First-principles data

PBE gives Zr6Au2O (No. 139) a density ρ of 9.09 g/cc, a decomposition energy (negative if stable) of -10 meV per atom, an E_coh of 6.05 eV atom⁻¹ and a density of states at the Fermi energy of 0.67 per eV per atom.
r2SCAN gives LaBiS (P4/nmm) a density ρ of 7.47 g/cc, an E_coh of 4.76 eV atom⁻¹ and a density of states at the Fermi energy of 0.073 per eV per atom.